We ran HSE06 on Rb3AsCl6 (P21/c) and found that its calculated bandgap energy is 4.4 eV.